Simulation summary

[HSE06] antiperovskite Ba3OSn [Pm-3m, No. 221]: unit cell volume = 163.1 Å³, number of atoms in the cell = 5
[r2SCAN] monoclinic Ag2CdS2Se2Sn [C2, No. 5]: unit cell volume = 419.8 Å³, number of atoms in the cell = 16
[rev-vdW-DF2] rhombohedral carbon dioxide [R-3m, No. 166]: unit cell volume (hexagonal axes) = 134.4 Å³, number of formula units Z = 3
[r2SCAN] Y4Ir7Ga6 [Im-3m]: unit cell volume = 585.5 Å³, number of formula units Z = 2
[BEEF-vdW] hexagonal C4ScZr [P6/mmm, No. 191]: unit cell volume (6 atoms) = 53.13 Å³
[r2SCAN+D3(BJ)] monoclinic CuI6Pt [C2/m, No. 12]: unit cell volume (Z = 2) = 525.7 Å³
[PET-OMATPES (a learned potential that was trained on r2SCAN), at its own relaxed structure and not DFT's] CsCl-type FeTi: unit cell volume = 25.40 Å³, number of atoms in the cell = 2
[MACE-MPA-0 (machine-learned potential)] α-quartz-type GaAsO4 [P3121]: unit cell volume = 272.6 Å³, number of formula units Z = 3